Calculated properties

We ran r2SCAN on Nb2O5 (C2, no. 5) and found that its total spin moment is 0.00 μB/formula unit.
When Cu2SiSe3 (Cc, no. 9) is calculated with HSEsol, the total spin moment is 0.00 μB/formula unit.
We ran r2SCAN+rVV10 on Ca3GeSe4 (Pmn21, no. 31) and found that its total spin moment is 0.00 μB/formula unit.
When BeZnTe2 (I-42d, no. 122) is calculated with HSE06, the total spin moment is 0.00 μB/formula unit.